First-principles data

formula	space group	system	functional	remark	result
Sr₁₂Ga₆Sn	Im3̄	-	DFT-r2SCAN	-	EFG Vzz (Sr) 3.79 ×10²¹ V/m²; Sr-site field-gradient asymmetry parameter 0.57; size of the Sr NMR quadrupolar coupling CQ 28.0 MHz; highest ν_NQR(Sr) 4.53 MHz; EFG Vzz (Ga) 5.52 ×10²¹ V/m²; Ga-site field-gradient asymmetry parameter 0.32
Zn₂Cd₄S₅Se	P1	-	DFT-HSE06	-	mean Cd–neighbor distance (4 nearest neighbors) 2.563 Å
Ba₃Pt₂Au	Cmmm	-	DFT-r2SCAN	-	real part of the relative permittivity at 633 nm 12; imaginary part of the dielectric constant at a wavelength of 633 nm 15
NaEu(C₂O₄)(SO₃)·3H₂O	P1̄	-	r2SCAN+rVV10	-	depth of the other spin channel's band edge below the valence band maximum 0.14 eV; fully spin-polarised energy range at the bottom of the conduction band 3.27 eV
In3Te2Se2	C2/m	-	DFT-PBEsol	-	incompressibility 43 GPa
Li₇Ni₃	C2/m	in the Pd₇Ni₃ lattice	DFT-PBEsol	-	density of states within about 0.2 eV of the Fermi energy 0.509 states/eV per atom
RbHTe2O6F2	P1	-	r2SCAN+rVV10	-	E_f -1.5 eV atom⁻¹
VMo₃	-	thin (010)-oriented layer, approximately 9 Å thick, {110} in cubic notation, with niobium replacing the outermost vanadium	DFT-PBEsol	-	work function 4.7 eV
Tl₂U₃O₈(TeO₃)₂	P1̄	-	DFT-r2SCAN	-	EFG Vzz (Tl) 3.36 ×10²¹ V/m²; Tl-site field-gradient asymmetry parameter 0.87; EFG Vzz (Te) -49.5 ×10²¹ V/m²; Te-site field-gradient asymmetry parameter 0.24
Y₂PtGa	P2₁/m	-	DFT-r2SCAN	-	average atomic basin volume of yttrium from Bader analysis 16.4 Å³; average atomic basin volume of platinum from Bader analysis 32.1 Å³; average atomic basin volume of gallium from Bader analysis 26.9 Å³
MgBe₂F₆	I4/mmm	-	DFT-HSE06	-	total magnetic moment per atom 0.0 μB/atom
FeBr₂	C2/m	in the MnBr₂ lattice	PBEsol+DMFT	-	maximum dynamically screened moment of a d shell in the paramagnetic state 3.890 μB; maximum short-time (τ = 0) d-shell moment 3.905 μB
CuVO₄	Imma	hole carriers	r2SCAN + spin-orbit coupling	The undoped crystal's own electrons and holes change the coefficient by 10 μV/K or more up to 10¹⁹ per cm³ at 600 K and up to 10²⁰ at 900 K, and the second set's often at heavier doping and lower temperature too. Those values hang on the gap, and on giving electrons and holes the same relaxation time. r2SCAN usually makes a gap too narrow. HSE06 gives these bands a gap of 1.88 eV	maximum power factor divided by relaxation time at room temperature 15 ×10¹⁰ W/(m K² s); maximum power factor divided by relaxation time at 600 K 31 ×10¹⁰ W/(m K² s); maximum power factor divided by relaxation time at 900 K 43 ×10¹⁰ W/(m K² s)
La₂Si₃O₉	P6₃/m	(0001) surface, top layer La, then 3 O	DFT-r2SCAN	-	change in distance of the outermost La atoms from the slab midplane on relaxation -0.46 Å
Y₃Co₄Ga₂	C2/m	-	DFT-r2SCAN	-	resistivity–mean free path product along the worst axis 43.0 ×10⁻¹⁶ Ω m²; current spin polarization 55 %
GdAs	Fm-3m	-	r2SCAN+rVV10	-	bulk/shear modulus ratio 1.44; longitudinal elastic wave velocity (vl) 4.50 km s⁻¹; shear-wave speed cs 2.70 km s⁻¹; average sound velocity 2.99 km s⁻¹; ΘD 303 K; minimum lattice contribution to the thermal conductivity 0.64 W/m·K
PbMgCoF₆	P3̄1c	-	r2SCAN+U	-	hole eff. mass (ab plane) 5.6 m₀; hole effective mass along the c axis 3.3 m₀
Ta₂O₅–WO₃–BaO–TiO₂ glass (19.8 mol% Ta₂O₅, 37.1 mol% WO₃, 22.8 mol% BaO, 20.4 mol% TiO₂)	-	-	r2SCAN+rVV10	a learned potential made the glass; this method failed its lab check; its conductivities tend to be low	κ at room temperature in the Allen-Feldman model 0.476 W/m·K; thermal diffusivity a (T = 300 K) 0.245 mm²/s
CaPb₄Te₅	I4/mmm	-	r2SCAN+rVV10	-	ΔE_hull 6 meV/atom; crystal binding energy relative to isolated atoms 3.48 eV atom⁻¹; density ρ 7.39 g cm⁻³; SOC-corrected formation energy -0.692 eV atom⁻¹
Ti₃IrGa₂	P4/mmm	-	DFT-r2SCAN	-	average atomic basin volume of titanium from Bader analysis 10.8 Å³; average atomic basin volume of iridium from Bader analysis 22.7 Å³; average atomic basin volume of gallium from Bader analysis 18.6 Å³
MgFePd4Ga2	P4/mmm	-	DFT-r2SCAN	-	density of electronic states at εF 0.47 per eV per atom
ZnIrSbO₆	P4₂nm	absolute temperature 600 K	DFT-r2SCAN	-	lattice thermal conductivity κL 8.0 W/m·K; κL (isotopically pure) 8.1 W/m·K; κph with boundary scattering for 100 nm grains 5.7 W/m·K; lattice thermal diffusivity (D_lat) 2.3 mm²/s; CV 3.44 MJ/(m³ K); heat-capacity-weighted anharmonic linewidth-to-frequency ratio in percent 2.3
BaGaSnH	P3m1	-	DFT-r2SCAN	signs depend on the cell's orientation	d15 9.1 pC/N; d22 -0.6 pC/N; d31 -3.8 pC/N; d33 11.1 pC/N
TaTiPtSe₆	Cm	external pressure of 0.5 GPa	rev-vdW-DF2	doubtful: this method may have relaxed the cell to another structure than the given one	density of states within about 0.2 eV of the Fermi energy 0.516 states/eV per atom